Computed values

Calculations on Ca2SnP (Cmcm) with r2SCAN+rVV10 yield a bulk modulus of 40 GPa. With r2SCAN+rVV10 shifted to the HSE06 gap, we obtain for C4H4ClN3 (P21/c) an onset of direct absorption at 1 per μm of 4.70 eV, a computed onset above band gap of 0.09 eV, an onset of direct absorption at 10 per μm of 4.75 eV, a direct absorption at 589 nm of 0.00 per μm and an efficiency of an ideal solar cell 0.5 μm thick by direct absorption of 0.0 %. With DFT-r2SCAN, we obtain for Ba2PdPt4As3 (P-4m2) a wavelength (dip in reflectance) of 620 nm and a reflectance (dip in reflectance) of 43 %. Calculations on Te on Ca's site in CaTe2O5 (P21/c) with r2SCAN with HSE06 band edges (remark: further charges may be stable) yield a zero phonon line (hole capture at charge 0) of 2.57 eV, a relaxation energy (hole capture at charge 0) of 1.09 eV, a mean phonon energy (hole capture at charge 0) of 43 meV, a classical barrier to nonradiative capture (hole capture at charge 0) of 0.50 eV, an emission peak if radiative (hole capture at charge 0) of 1.48 eV and an emission width at 300 K (hole capture at charge 0) of 0.62 eV. With DFT-r2SCAN, we obtain for CoNi2Al3 (P4/mmm) a bulk modulus of 177 GPa. With DFT-r2SCAN, we obtain for CaPd2P2 (I4/mmm) a resistivity at 300 K (a) of 31 μΩ cm and a resistivity at 300 K (c) of 12 μΩ cm. With DFT-r2SCAN, we obtain for NaTlS2 (R-3m) a gap slope with pressure of -0.8 meV/GPa, a computed gap slope with log volume of 0.04 eV, a computed least direct gap slope with log volume of -0.48 eV and a hydrostatic bulk modulus of 45.1 GPa. With r2SCAN+U, we obtain for Na2Cu3Ge4O12 (P-1) a magnetisation of 0.046 T. Calculations on C6H15N3O10P2 (P21) with r2SCAN+rVV10 yield a nearest neighbours (H–O) of 1.00 Å, a nearest neighbours (H–N) of 1.02 Å, a nearest neighbours (C–H) of 1.08 Å, a nearest neighbours (C–O) of 1.24 Å, a nearest neighbours (C–C) of 1.36 Å and a nearest neighbours (P–O) of 1.50 Å. Calculations on RbAu(SO4)2 (P-1) (at 300 K) with DFT-r2SCAN yield a frequency below which heat is carried in 100 nm grains (90%) of 410 cm-1. Calculations on SrMn2Sb2 (P-3m1) with DFT-r2SCAN yield a mean spins with what they induce (Mn) of 4.73 μB. Calculations on Zr2Pt (I4/mcm) with DFT-r2SCAN yield a unscreened plasma energy of free electrons of 2.54 eV, a least unscreened plasma energy over polarisations of 2.45 eV, a lowest plasmon of 15.37 eV, a plasmonic quality −ε1/ε2 at 633 nm of 0.19, a sunlight absorbed by an opaque piece of 37 % and a daylight through a 10 nm film of 23 %. Calculations on CaPb2O2Br2 (C2/m) (atoms: as cut) with G0W0 from r2SCAN yield a computed band gap by G0W0 of 3.90 eV. With HSEsol, we obtain for MgRuAs (P4/nmm) a density of states within about 0.2 eV of the Fermi level of 0.458 states/eV per atom. Calculations on Ba2AlVO6 (Fm-3m) (on the lattice of Sr2AlVO6) with DFT-r2SCAN yield a computed band gap of 1.76 eV. Calculations on NaErP2S6 (P-1) with DFT-r2SCAN yield an electron density of states mass of 1.2 m_e, an effective density of conduction states at 300 K of 3.3e+19 per cm³, a distance to the next conduction band of 0.34 eV, a hole mass of 2.1 m_e, a hole density of states mass of 4.2 m_e and an effective density of valence states at 300 K of 2.1e+20 per cm³.